| crystal | space group | functional | volume [Å³ per atom] |
|---|---|---|---|
| CsNb2HO5 | Pna21 | r²SCAN | 15.9 |